Simulation summary

We ran WC on the yttrium rhenium platinum silicide Y$_{2}$RePt$_{3}$Si$_{4}$ (P$\bar{4}$m2) and found that its unit-cell volume is 169.5 Å³, its number of atoms in the cell is 10 and its volume per atom is 16.95 Å³.

When the Cu-Ni-Sn compound Cu$_{2}$Ni$_{3}$Sn$_{2}$ (Cm) is calculated with PBEsol, the volume of the conventional unit cell (14 atoms) is 207.8 Å³.

We ran r2SCAN+rVV10+SOC on Cu4Ag (C2/m) and found that its volume of the unit cell is 124.8 Å³ and its number of atoms in the cell is 10.

When Sb$_{2}$GaAs$_{3}$ (Imm2) is calculated with PBEsol, the conventional cell volume (12 atoms) is 280.4 Å³.

When the barium platinum cadmium carbide Ba$_{2}$PtCdC$_{6}$ (Fm$\bar{3}$m) is calculated with MACE-MPA-0 (machine-learned potential), the unit cell volume is 716.2 Å³ and the number of atoms in the cell is 40.

We ran r2SCAN on W26Ge (Im-3m) and found that its volume of the unit cell is 856.4 Å³, its number of formula units Z is 2 and its volume per atom is 15.86 Å³.

When Mn$_{3}$Ni$_{3}$AsP$_{2}$ (P$\bar{6}$2m) is calculated with PET-OMat-S (machine-learned potential) (remark: not the ground state), the conventional cell volume is 108.7 Å³, the number of atoms in the cell is 9 and the volume per atom is 12.08 Å³.

We ran AM05 on the gold indium phosphide Au$_{5}$InP (P4/mmm) and found that its cell volume is 125.0 Å³ and its number of atoms in the cell is 7.

We ran PBE on zinc(II) oxide (P6$_{3}$mc) and found that its volume of the unit cell (12 atoms) is 148.8 Å³.

When CsCl-type IrAl is calculated with r2SCAN+rVV10, the cell volume V is 26.62 Å³ and the number of atoms in the cell is 2.

We ran r2SCAN+U on the niobium molybdenum oxide Nb$_{2}$Mo$_{2}$O$_{11}$ (P$\bar{1}$) and found that its unit-cell volume is 211.8 Å³, its number of formula units Z is 1 and its volume per atom is 14.12 Å³.

When ordered Ga$_{0.5}$In$_{0.5}$N (R$\bar{3}$m) is calculated with PBEsol, the cell volume V (hexagonal axes) is 131.8 Å³ and the number of atoms in the cell is 12.

When the Nb-Pt-Pd compound Nb$_{4}$Pt$_{5}$Pd (P4/mmm) is calculated with r2SCAN+SOC, the volume of the unit cell is 159.4 Å³ and the number of atoms in the cell is 10.

We ran LDA on Ge3Si (R3m) and found that its conventional cell volume (hexagonal axes) is 259.2 Å³ and its number of atoms in the cell is 12.

When CoGaGe (P4/nmm) is calculated with HSE06 (remark: doubtful), the unit cell volume is 86.00 Å³ and the number of atoms in the cell is 6.

We ran PBEsol on the barium nitride Ba$_{5}$N$_{4}$ (Cmce) and found that its unit cell volume is 782.8 Å³ and its number of atoms in the cell is 36.

When AgZnPS4 (I-4) is calculated with PBE, the unit cell volume (14 atoms) is 320.5 Å³.

When Cs$_{4}$TeCl$_{2}$ (Cmmm) is calculated with r2SCAN+rVV10, the cell volume (14 atoms) is 680.4 Å³.

When the thallium lanthanum bromide Tl$_{2}$LaBr$_{5}$ (Pnma) is calculated with r2SCAN+rVV10, the conventional cell volume is 1025 Å³, the number of atoms in the cell is 32 and the volume per atom is 32.04 Å³.

When Cd$_{4}$SnSeTe$_{4}$ (P4mm) is calculated with rev-vdW-DF2 (remark: doubtful: the cell's symmetry or starting geometry may have kept it from a lower structure), the cell volume V is 261.9 Å³, the number of formula units Z is 1 and the volume per atom is 26.19 Å³.

We ran r2SCAN on the La-Ru-Ir-Sn compound La$_{3}$RuIr$_{2}$Sn$_{3}$ (P$\bar{6}$2m) and found that its cell volume V is 207.5 Å³ and its number of atoms in the cell is 9.

When BeMg2ZnTe4 (P-42m) is calculated with HSE06, the unit-cell volume is 235.3 Å³, the number of formula units Z is 1 and the volume per atom is 29.41 Å³.

We ran r2SCAN on BaFe2P2 (I4/mmm) and found that its volume of the conventional unit cell is 179.1 Å³ and its number of formula units Z is 2.

We ran revPBE on ErBiW2O9 (Pnma) and found that its unit cell volume is 748.3 Å³ and its number of atoms in the cell is 52.